Computed values

NaLaRh2O6 (Pmn21) was studied in r2SCAN, where its formation enthalpy equals -1.74 eV per atom.
Ba2CoNpO6 (Fm-3m) was studied in r²SCAN+U, where its Np–O nearest-neighbor distance equals 2.07 Å, its Co–O nearest-neighbor distance equals 2.10 Å and its Ba–O nearest-neighbor distance equals 2.95 Å.
fergusonite LuNbO4 (C2/c) (+0.8% [100] uniaxial strain) was studied in r2SCAN (remark: without LO-TO splitting), where its top zone-centre optical mode equals 808 cm^-1.
PuRuB2 (Pnma) was studied in r2SCAN, where its largest site-resolved magnetic moment equals 4.20 μB, its magnetization equals 1.00 T, its Fermi-level spin polarization magnitude equals 65 % and its ferromagnetic stabilization energy relative to the lowest competing magnetic order equals 13 meV per magnetic atom.
Within r2SCAN, a neutral missing nitrogen atom (VN) in La4Zn2N (Fd-3m) (N-rich) is found to have a formation energy of 3.03 eV.
A (0001) slab of hexagonal ReB2 was studied in r2SCAN (remark: on the Re side of (0001), nearest to Re), where its dissociative chemisorption energy of CH4 with fragments on neighbouring sites at the r²SCAN level equals -0.51 eV.
Within r2SCAN, Sc2Rh5SnSi2 (P4/mbm) is found to have a principal EFG component V_zz at the Si site of -2.29 ×10²¹ V/m² and an asymmetry parameter η of the Si EFG tensor of 0.23.
Within r2SCAN, Sn3Ge (P-4m2) (T = 300 K) (remark: metallic, and in good metals electrons carry most of the heat; the lattice part leaves out scattering by electrons, so may be too high) is found to have an electron thermal conductivity at 300 K via the Wiedemann–Franz relation (PBEsol including spin–orbit interaction) of 32 W m-1 K-1, a phononic part of the thermal conductivity for heat flow along the crystallographic a axis of 19 W m-1 K-1, a lattice thermal conductivity κ_l in the b direction of 19 W m-1 K-1 and a lattice thermal conductivity along the c axis of 17 W m-1 K-1.
amorphous Ge50Si11Sn9S30 was studied in r²SCAN+rVV10 (remark: a learned potential made the glass; this method failed its lab check; its conductivities tend to be low), where its Allen-Feldman thermal conductivity at 300 K equals 0.270 W m-1 K-1 and its α(300 K) equals 0.169 mm²/s.
Within r2SCAN, Ba2Ag3InGa4 (P-4m2) is found to have a principal EFG component V_zz at the Ba site of 3.42 ×10²¹ V/m², an asymmetry parameter η of the Ba EFG tensor of 0.46, a magnitude of the Ba quadrupole coupling constant of 19.5 MHz, a highest NQR transition frequency for Ba of 10.1 MHz, a principal EFG component V_zz at the In site of -5.26 ×10²¹ V/m² and an asymmetry parameter η of the In EFG tensor of 0.00.
Electrons in Ca2Ag3TaO6 (C2/m) was studied in r²SCAN with spin–orbit coupling, where its maximum PF/τ at 300 K equals 4.3 ×10¹⁰ W/(m K² s), its maximum PF/τ at 600 K equals 12 ×10¹⁰ W/(m K² s) and its maximum PF/τ at 900 K equals 22 ×10¹⁰ W/(m K² s).
C10H5BrF6O3S (P-1) was studied in r²SCAN+rVV10, where its Bader volume averaged over C sites equals 8.9 Å³, its Bader volume averaged over H sites equals 6.4 Å³, its Bader volume averaged over O sites equals 16.5 Å³, its Bader volume averaged over S sites equals 5.5 Å³, its Bader volume averaged over Br sites equals 35.8 Å³ and its Bader volume averaged over F sites equals 14.6 Å³.